- Li2Ba2Mg2Al2GeSiN8 [P1]: r²SCAN magnetic moment 0.00 μB per atom
- ReCeRa₂O₆ [Fm-3m, no. 225]: r²SCAN+U largest on-site spin moment (sphere-integrated) 1.24 μB
- V₄TiCoO₁₂ [C2, no. 5]: r²SCAN+U shifted to the HSE06 gap 589 nm refractive index along an indicatrix axis inclined at 45° to a 2.18, principal index of refraction at λ = 589 nm with vibration direction 26° from c 2.28, n (E ∥ b, λ = 589 nm) 2.32
- NaClO₄·H₂O [C2/c, no. 15]: r²SCAN average QTAIM charge of Na 0.91 e, average QTAIM charge of H 0.62 e, average QTAIM charge of Cl 3.39 e, average QTAIM charge of O -1.11 e
- Sn₂Ni₂Ba₂N [C2/m, no. 12]: r²SCAN Drude plasma energy ħΩ_p 3.07 eV, root-mean-square Fermi velocity 4.53 ×10⁵ m/s, ρ0 × λ 24.6 ×10⁻¹⁶ Ω m², plasma frequency along the direction where it is lowest 1.78 eV, plasma frequency along the direction where it is highest 3.74 eV, figure of merit ρλ along the optimal transport axis 17.5 ×10⁻¹⁶ Ω m²
- Al₃CoPt₂ [P4/mmm, no. 123]: PBEsol D_calc 11.06 g/cc, average nearest-neighbour interatomic distance 2.562 angstrom, a 2.826 angstrom, cell parameter along the c axis 9.969 angstrom, average Pt-site bond length (14 nearest neighbors) 2.817 angstrom
- Pt₄Sc₃Ca [P4/mmm, no. 123]: r²SCAN perceptual lightness L* 81, a* coordinate in CIELAB color space -6, yellowness (b*) 26, chroma (C*ab) 26
- m-ZrO₂, defect pair of a titanium substitutional on zirconium and a vacancy on the oxygen sublattice: HSE06 binding energy for EF at midgap (positive means attraction) 0.51 eV, binding energy for neutral pair from neutral constituents (positive means attraction) 0.85 eV